We ran MACE-MPA-0 (machine-learned potential) on Ni3Cu (C2/m, #12) and found that its cell volume is 89.09 Å³ and its number of formula units Z is 2. We ran DFT (LDA) on alpha-cadmium(II) sulfate and found that its cell volume (12 atoms) is 139.2 Å³. When V6WMn (Cmmm, #65) is calculated with DFT-r2SCAN, the cell volume (16 atoms) is 211.3 Å³. We ran PET-OMat-S (machine-learned potential) on zeta phase FeZn13 and found that its cell volume is 411.7 Å³, its number of formula units Z is 2 and its volume per atom is 14.71 Å³. When geikielite (magnesium titanium trioxide) is calculated with DFT-PBE, the cell volume (hexagonal axes) is 316.1 Å³, the number of formula units Z is 6 and the volume per atom is 10.54 Å³. We ran DFT-PBEsol on GeSiCSn (R3m) and found that its cell volume (hexagonal axes, 12 atoms) is 221.3 Å³. We ran SevenNet-l3i5 (machine-learned potential) on AgPbTeF (P4/nmm) and found that its cell volume is 188.5 Å³, its number of atoms in the cell is 8 and its volume per atom is 23.57 Å³. We ran DFT-r2SCAN on Y2BiSb (R-3m, #166) and found that its cell volume (hexagonal axes, 12 atoms) is 368.9 Å³ and its volume per atom is 30.74 Å³. When Mg7CdO8 (R-3m, #166) is calculated with DFT-PBEsol, the cell volume (hexagonal axes) is 469.9 Å³, the number of formula units Z is 3 and the volume per atom is 9.790 Å³. When BaAlGaB2O7 (R3) is calculated with DFT-PBEsol, the cell volume (hexagonal axes, 36 atoms) is 546.3 Å³ and the volume per atom is 15.17 Å³. When KLaZr2O6 (P4/mmm, #123) is calculated with mBEEF, the cell volume (10 atoms) is 141.1 Å³. When CdCoO2 (P-4m2, #115) is calculated with RPBE (remark: not the ground state), the cell volume is 58.81 Å³ and the number of atoms in the cell is 4.